NaInMo2O8 [P-1]
functional: r²SCAN
mean Bader charge (Na): 0.91 e
mean Bader charge (In): 2.10 e
mean Bader charge (Mo): 2.75 e
mean Bader charge (O): -1.06 e

NbNi9Si2 [P4/mmm]
functional: r²SCAN
mean Bader charge (Nb): 1.28 e
mean Bader charge (Ni): -0.23 e
mean Bader charge (Si): 0.38 e

Zr5Mn4Pd [P4/mmm]
functional: r²SCAN
mean Bader charge (Zr): 0.91 e
mean Bader charge (Mn): -0.79 e
mean Bader charge (Pd): -1.35 e

C3H5F6FeN4O3P [P-1]
functional: r2SCAN+rVV10
mean Bader charge (Fe): 1.23 e
mean Bader charge (C): 0.39 e
mean Bader charge (P): 4.00 e
mean Bader charge (O): -0.34 e
mean Bader charge (N): -0.19 e
mean Bader charge (H): 0.07 e

LaIn2Sb2 [Cmcm]
functional: r2SCAN+rVV10
mean Bader charge (La): 1.49 e
mean Bader charge (In): 0.10 e
mean Bader charge (Sb): -0.85 e

Ti2TeS3 [Pm]
functional: r2SCAN+rVV10
mean Bader charge (Ti): 1.74 e
mean Bader charge (Te): -0.52 e
mean Bader charge (S): -0.99 e

CsBiCuBr6 [P1]
functional: r2SCAN+U+rVV10
mean Bader charge (Cs): 0.87 e
mean Bader charge (Bi): 1.52 e
mean Bader charge (Cu): 0.79 e
mean Bader charge (Br): -0.53 e

BeAs2 [C2/c]
functional: r²SCAN
mean Bader charge (Be): 1.56 e
mean Bader charge (As): -0.78 e

Sc2CoGaC [P4/mmm]
functional: r²SCAN
mean Bader charge (Sc): 1.58 e
mean Bader charge (Co): -0.01 e
mean Bader charge (Ga): -1.35 e
mean Bader charge (C): -1.81 e

NdNi9Si2 [I41/amd]
functional: r²SCAN
mean Bader charge (Nd): 1.63 e
mean Bader charge (Ni): -0.28 e
mean Bader charge (Si): 0.42 e

FePdSbO6 [P-31c]
functional: r2SCAN+U
mean Bader charge (Fe): 2.01 e
mean Bader charge (Pd): 1.52 e
mean Bader charge (Sb): 3.05 e
mean Bader charge (O): -1.10 e

Y2NiRhO6 [C2/m]
functional: r2SCAN+U
mean Bader charge (Y): 2.24 e
mean Bader charge (Ni): 1.35 e
mean Bader charge (Rh): 1.56 e
mean Bader charge (O): -1.23 e